First-principles data

Crystal & Symmetry & Case & Theory & Remark & Result \\
\hline
strontium calcium antimonide Sr$_2$CaSb$_2$ & P$\bar{3}$m1 & - & r²SCAN+rVV10 & - & electron mass (in the ab plane) 0.48 m_e; electron mass (along c) 0.35 m_e \\
CoPSe & Pbca & - & DFT-r2SCAN & - & static dielectric constant 22.4 \\
ZrHfGeO$_6$ & I4mm & - & DFT-HSE06 & - & calculated band gap 1.19 eV \\
zinc palladium oxide Zn$_2$Pd$_3$O$_8$ & C2/m & - & r²SCAN+U & - & bulk modulus 148 GPa \\
Co$_2$BaSi$_2$O$_7$ & C2/c & - & r²SCAN+U and HSE06 & - & static dielectric constant 9.3 \\
tantalum silicide Ta$_2$Si & Pnma & - & DFT-r2SCAN & - & elastic constant (C44) 141 GPa; elastic constant (C55) 108 GPa; elastic constant (C66) 173 GPa \\
K$_2$CdSe$_2$O$_6$ & R$\bar{3}$m & N substitutional on O ($\mathrm{N_{O}}$) & r²SCAN with HSE06 band edges & - & unpaired electrons (charge +1) 0.00; unpaired electrons (charge 0) 1; unpaired electrons (charge -1) 0.00 \\
Fm-3m Al(100) on Fm-3m BaS(100) & - & - & r²SCAN+rVV10 with HSE06 band edges & this method failed a lab check: a barrier's change between two metals on one substrate & electron barrier 0.483 eV; hole barrier 2.58 eV \\
WTiCN & P3 & - & DFT-PBEsol & - & density of states within about 0.4 eV of the Fermi level 0.346 states/eV per atom \\
Zn$_4$Mg$_2$S$_2$TeSe$_3$ & C2 & - & DFT-r2SCAN & - & lattice constant a 5.748 Å; lattice constant b 17.20 Å; lattice constant c 5.746 Å; density 4.319 g/cm³; mean distance to the nearest neighbour 2.449 Å; β of the conventional cell 90.24 ° \\
Ba-Pd-Al compound BaPdAl$_3$ & Cmcm & - & DFT-r2SCAN & - & nearest neighbours (Pd–Al) 2.60 Å; nearest neighbours (Ba–Al) 3.33 Å \\
Hf$_2$Ge(101)/gallium phosphide (110) junction & - & - & r²SCAN+rVV10 & this method failed a lab check: work of separation & work of separation 1.94 J/m² \\